We ran PBEsol+DMFT on the titanium niobium oxide TiNbO4 (No. 65) and found that its γ_el is 9.138 mJ/(mol K²). When the Ca-Pt-Sn compound Ca3PtSn3 (No. 12) is calculated with r²SCAN, the distance to the convex hull is 0.0 meV/atom, the cohesive energy (E_coh) is 3.96 eV/atom, the electronic DOS g(E_F) is 0.29 per eV per atom, the γ_band is 4.76 mJ/(mol K²), the ρ is 5.93 g cm⁻³ and the SOC-corrected formation energy is -0.849 eV/atom. We ran PBEsol+DMFT on CsCl-type CoGa and found that its γ_el is 3.728 mJ/(mol K²). When the thorium iron boride ThFe2B2 (No. 70) is calculated with PBEsol, harmonic, at constant volume, the vibrational heat capacity at 298 K from PBEsol harmonic phonon calculations is 97.5 J/(mol K). We ran r²SCAN on the niobium rhodium germanide NbRhGe (No. 187) and found that its distance to the convex hull is 77 meV/atom, its cohesive energy (E_coh) is 5.84 eV/atom, its electronic DOS g(E_F) is 0.28 per eV per atom, its γ_band is 1.95 mJ/(mol K²) and its ρ is 9.73 g cm⁻³. When Nb4C3N (No. 13) is calculated with r²SCAN, the distance to the convex hull is 28 meV/atom, the cohesive energy (E_coh) is 7.46 eV/atom, the electronic DOS g(E_F) is 0.28 per eV per atom, the γ_band is 5.20 mJ/(mol K²) and the ρ is 7.83 g cm⁻³. When Pd12Pt3In (P4/mmm) is calculated with r²SCAN, the distance to the convex hull is 12 meV/atom, the cohesive energy (E_coh) is 4.43 eV/atom, the electronic DOS g(E_F) is 1.37 per eV per atom, the γ_band is 51.5 mJ/(mol K²), the ρ is 13.48 g cm⁻³ and the SOC-corrected formation energy is -0.142 eV/atom. We ran PBEsol+DMFT on V5Te4 (I4/m) (at 6 GPa) (remark: doubtful: the result may owe much to the strain of another method's geometry) and found that its γ_el is 31.194 mJ/(mol K²).